[r2SCAN+rVV10] hexagonal CsNbS3 (cesium niobium sulfide) in P6_3mc: magnetic moment = 0.00 μB/formula unit
[DFT (r2SCAN)] cubic LiMn3N (lithium manganese nitride) in Pm-3m: magnetic moment = 0.00 μB/formula unit
[r2SCAN+rVV10] hexagonal Sc12CsAs6Te9 in P-62m: magnetic moment = 0.00 μB/formula unit
[DFT (r2SCAN)] monoclinic Zn12Ti23SnO60 (zinc titanium tin oxide) in Cm: magnetic moment = 0.00 μB/formula unit
[DFT (r2SCAN)] cubic Mn3MoN4 (manganese molybdenum nitride) in I-43m: magnetic moment = 0.00 μB/formula unit
[r2SCAN+U+rVV10] orthorhombic FeSO4 in Pnma: magnetic moment = 0.00 μB/formula unit
[DFT-PBEsol] cubic Fe7Ni intermetallic in Im-3m: magnetic moment = 16.9 μB/formula unit
[DFT (r2SCAN)] orthorhombic Ti11Si6Te2 in Cmce (remark: the magnetic order is undecided): magnetic moment = 0.00 μB/formula unit
[hybrid DFT (HSE06)] trigonal CsAcMo2O8 (cesium actinium molybdenum oxide) in P-3m1: magnetic moment = 0.00 μB/formula unit
[DFT (r2SCAN)] hexagonal CoSi2 (cobalt silicide) in P6/mmm (remark: another spin order may be lower): magnetic moment = 1.47 μB/formula unit
[rSCAN] trigonal TiWAl10 intermetallic in P312 (remark: another spin order may be lower): magnetic moment = 1.20 μB/formula unit
[r2SCAN+rVV10] cubic GeTe in Fm-3m: magnetic moment = 0.00 μB/formula unit